First-principles data

HSE06 hybrid DFT predicts that LiCuGa$_2$Se$_2$S$_2$ (C2) (+2.4% biaxial strain parallel to (010)) (remark: doubtful: two programs disagree under PBEsol) has a shortest Ga–neighbor distance in the first coordination shell of 2.306 angstrom.